Calculations on alpha-quartz SiO2 with PBE0 yield a cell volume V of 117.7 Å³, a number of atoms in the cell of 9 and a volume per atom of 13.08 Å³.
With PBEsol, we obtain for In3GaN2As2 [P3m1] a cell volume V of 159.8 Å³, a number of formula units Z of 1 and a volume per atom of 19.97 Å³.
With r2SCAN+rVV10, we obtain for MgAu2SiS4 [I-42m] a cell volume V of 336.0 Å³, a number of atoms in the cell of 16 and a volume per atom of 21.00 Å³.
Calculations on HfSnSi2O8 [I-4m2] with MACE-MPA-0 (machine-learned potential) yield a cell volume V of 263.7 Å³, a number of atoms in the cell of 24 and a volume per atom of 10.99 Å³.
Calculations on Na2PoCl6 [Pnnm] with r2SCAN+rVV10 yield a cell volume V (Z = 2) of 491.9 Å³.
Calculations on InBSeF4 [F-43m] with SevenNet-l3i5 (machine-learned potential) yield a cell volume V of 422.4 Å³ and a number of atoms in the cell of 28.
With PBEsol, we obtain for Mn2RuAuSb2 [P-4m2] a cell volume V (6 atoms) of 116.0 Å³.
With optPBE-vdW, we obtain for Co7NiGe4 [C2/m] a cell volume V of 281.5 Å³ and a number of atoms in the cell of 24.